Calculated properties

We ran optPBE-vdW on Ca3Sc2HfAs6 (space group C2/m) (remark: doubtful: it includes the strain energy of another functional's geometry) and found that its energy of formation is -1.20 eV/atom. We ran r2SCAN+U on Gd7Cu16TaO32 (space group P1) (remark: the magnetic order is undecided) and found that its net moment is 0.16 μB/atom. We ran mBEEF on Ca3InO (space group Pm-3m) and found that its density of states within about 0.4 eV of the Fermi level is 0.511 states/eV per atom. When Li2InRhO4 (space group P2/m) is calculated with DFT (r2SCAN), the energy of formation is -1.66 eV/atom.